- W<sub>2</sub>Nb<sub>2</sub>C<sub>3</sub> (space group C2/m, #12): MACE-MPA-0 (machine-learned potential) cell volume V 169.7 Å³, number of formula units Z 2, volume per atom 12.12 Å³
- MoAl<sub>2</sub>B<sub>2</sub> (space group Imm2, #44): GGA-PBEsol volume of the unit cell 123.7 Å³, number of formula units Z 2
- Y4CTe2 (space group C2/m): GGA-PBEsol volume of the conventional unit cell (Z = 2) 335.5 Å³
- Ti<sub>2</sub>NiB<sub>2</sub> (space group Cmcm, #63): GGA-PBE unit cell volume 422.0 Å³, number of atoms in the cell 40
- ScZrTi<sub>2</sub>P<sub>2</sub> (space group I4mm, #107): r²SCAN-L conventional cell volume 198.1 Å³, number of formula units Z 2
- AgCdAsS<sub>4</sub> (space group I-4, #82): HSE volume of the conventional unit cell (Z = 2) 362.3 Å³, volume per atom 25.88 Å³
- ZrTi<sub>2</sub>NbSi<sub>8</sub> (space group Amm2, #38): PET-OMAD-S (machine-learned potential) unit cell volume (24 atoms) 351.8 Å³, volume per atom 14.66 Å³
- Ir<sub>3</sub>Al<sub>3</sub>Si (space group R-3m, #166): HSE cell volume (hexagonal axes) 305.4 Å³, number of atoms in the cell 21
- Cs<sub>2</sub>KRhCl<sub>6</sub> (space group Fm-3m, #225): HSE unit cell volume (Z = 4) 1233 Å³
- Au (space group Fm-3m, #225): r²SCAN volume of the unit cell 70.28 Å³, number of atoms in the cell 4, volume per atom 17.57 Å³
- Cd<sub>2</sub>ZnTe<sub>2</sub>Se (space group Cmc2<sub>1</sub>, #36): r²SCAN unit cell volume (24 atoms) 734.4 Å³
- Ta<sub>5</sub>In<sub>3</sub> (space group Cmmm, #65): r²SCAN cell volume V 303.3 Å³, number of formula units Z 2
- KPb<sub>2</sub> (space group Fd-3m, #227): GGA-PBEsol (remark: doubtful: the k-mesh, or the interpolation on it, may be too coarse) unit-cell volume 814.6 Å³, number of formula units Z 8
- Mn<sub>2</sub>PtAl (space group I-4m2, #119): r²SCAN unit cell volume (8 atoms) 114.7 Å³
- KNbV<sub>2</sub>O<sub>8</sub> (space group P-3m1, #164): r²SCAN+rVV10 volume of the conventional unit cell (Z = 1) 189.8 Å³, volume per atom 15.82 Å³
- Sc<sub>3</sub>GaC (space group P6<sub>3</sub>/mmc, #194): HSE volume of the unit cell (10 atoms) 183.5 Å³, volume per atom 18.35 Å³
- MnCo<sub>5</sub> (space group P-62m, #189): PET-OMat-S (machine-learned potential) unit cell volume 64.67 Å³, number of formula units Z 1
- BaSr<sub>2</sub>Zn (space group P4/mmm, #123): GGA-PBEsol conventional cell volume (Z = 1) 163.0 Å³
- Pd<sub>2</sub>AuIn<sub>4</sub> (space group C2/m, #12): HSE cell volume (Z = 2) 304.7 Å³
- TiMo<sub>7</sub> (space group Im-3m, #229): GGA-PBEsol unit cell volume (Z = 2) 244.4 Å³, volume per atom 15.28 Å³
- TiO<sub>2</sub> (space group P3<sub>2</sub>21, #154): SevenNet-0 (machine-learned potential) unit cell volume 181.1 Å³, number of formula units Z 3
- YCuAlP (space group P4/nmm, #129): r²SCAN+rVV10 cell volume V 1446 Å³, number of atoms in the cell 80
- orthorhombic Ca<sub>2</sub>Si (space group Pnma, #62): r²SCAN cell volume 330.5 Å³, number of formula units Z 4
- In<sub>2</sub>S<sub>3</sub> (space group R-3c, #167): SevenNet-l3i5+D3(BJ) (machine-learned potential) volume of the unit cell (hexagonal axes) 665.7 Å³, number of formula units Z 6
- HgZnSe<sub>2</sub> (space group P6<sub>3</sub>mc, #186): GGA-PBEsol unit-cell volume 204.1 Å³, number of atoms in the cell 8, volume per atom 25.51 Å³
- Ni<sub>2</sub>Si(P<sub>2</sub>O<sub>7</sub>)<sub>2</sub> (space group C2/c, #15): r²SCAN+U unit-cell volume (84 atoms) 987.0 Å³
- V<sub>5</sub>Cr (space group P4/mmm, #123): HSE cell volume V 75.98 Å³, number of formula units Z 1
- C2MoN4RuTa4 (space group Cm): AM05 unit-cell volume 269.5 Å³, number of atoms in the cell 24, volume per atom 11.23 Å³
- InGa4Sb2As3 (space group Imm2): r²SCAN conventional cell volume 525.3 Å³, number of formula units Z 2
- Nb<sub>6</sub>CoAs<sub>2</sub> (space group P-62m, #189): r²SCAN unit-cell volume (9 atoms) 148.8 Å³
- VSe (space group Cmcm, #63): GGA-PBEsol unit cell volume (8 atoms) 133.8 Å³
- ZrRhPdAu (space group Pmmm, #47): HSE unit cell volume 64.63 Å³, number of atoms in the cell 4, volume per atom 16.16 Å³